At the r²SCAN+U level, Ca2MnSbO6 in No. 2 shows a vibrational entropy (50 K) of 7 J/(mol K), a vibrational entropy (100 K) of 39 J/(mol K), a vibrational entropy (200 K) of 118 J/(mol K), a vibrational entropy (298 K) of 188 J/(mol K), a vibrational entropy (600 K) of 339 J/(mol K) and a vibrational entropy (1000 K) of 461 J/(mol K).